| formula | symmetry | functional | spontaneous magnetization [T] | electron spin polarisation at ε$_{F}$ [%] |
|---|---|---|---|---|
| Co3Ni3Si2 | R3m | r2SCAN | 0.75 | -59 |
| Pd4AgAu | P2/c | r2SCAN | 0.063 | -51 |
| tetragonal Al$_{2}$PdCo | P4/mmm | r2SCAN | 0.25 | 22 |
| monoclinic U$_{2}$AgK$_{3}$S$_{6}$ | C2/m | r2SCAN+rVV10 | 0.15 | 100 |